Computed values

Cu2ZnSiS3Te (Cm)
functional: DFT (PBEsol)
heat of formation: -0.44 eV/atom